First-principles data

GaAl2SbAs2 (#119) by DFT-PBEsol (remark: doubtful) => ⟨ε∞⟩ 12.48, κl,avg (300 K) 25.80 W m-1 K-1, in-plane (⊥ c) lattice thermal conductivity at room temperature 29.81 W m-1 K-1, average κL at room temperature (isotopically pure) 26.15 W m-1 K-1, zero-frequency electronic refractive index (directional average) 3.533